Simulation summary

Ge4Se9 [Pca21], Ta on Se's site; the study of a defect (r2SCAN+rVV10, along one configuration coordinate); width of the defect's emission band at half its height, at 300 K 0.47 eV; defect's Huang-Rhys factor 76.5